HSEsol predicts that CaPb<sub>2</sub>WO<sub>6</sub> (C2/m) has a volume of the conventional unit cell of 276.6 Å³, a number of atoms in the cell of 20 and a volume per atom of 13.83 Å³.
SevenNet-l3i5 (machine-learned potential) gives ZrTi<sub>2</sub>SiO<sub>8</sub> (Cmmm) a volume of the conventional unit cell of 254.5 Å³ and a number of atoms in the cell of 24.
DFT-r2SCAN gives Hf<sub>2</sub>VIrO<sub>8</sub> (Cmm2) a volume of the conventional unit cell (24 atoms) of 272.1 Å³ and a volume per atom of 11.34 Å³.
PET-MAD-S 1.6 (machine-learned potential) gives HfWO<sub>5</sub> (I4mm) a volume of the conventional unit cell (Z = 2) of 267.3 Å³ and a volume per atom of 19.09 Å³.
vdW-DF2 predicts that BaY<sub>2</sub>Ag<sub>3</sub> (P4/mmm) has a volume of the conventional unit cell (Z = 1) of 170.6 Å³.
DFT-r2SCAN predicts that PbBeSiO<sub>4</sub> (Cm) has a volume of the conventional unit cell of 178.2 Å³ and a number of atoms in the cell of 14.
PET-MAD-S 1.6 (machine-learned potential) predicts that TaMoC2 (P-6) has a volume of the conventional unit cell (12 atoms) of 138.0 Å³.
DFT-HSE06 predicts that AgCu<sub>2</sub>Sn<sub>5</sub> (Cm) has a volume of the conventional unit cell of 353.1 Å³ and a number of atoms in the cell of 16.
PET-OMAD-S (machine-learned potential) gives HfVTa<sub>4</sub>Nb<sub>4</sub> (P-1) a volume of the conventional unit cell (Z = 1) of 175.0 Å³ and a volume per atom of 17.50 Å³.
r2SCAN+D3(BJ) gives NbNiTe<sub>5</sub> (Cmcm) a volume of the conventional unit cell of 737.6 Å³ and a number of atoms in the cell of 28.
vdW-DF2 gives RhSc<sub>2</sub>AlS<sub>6</sub> (R-3) a volume of the conventional unit cell (hexagonal axes) of 612.5 Å³ and a number of atoms in the cell of 30.
optPBE-vdW predicts that Li<sub>2</sub>AgPS<sub>4</sub> (I-42m) has a volume of the conventional unit cell of 324.9 Å³ and a number of atoms in the cell of 16.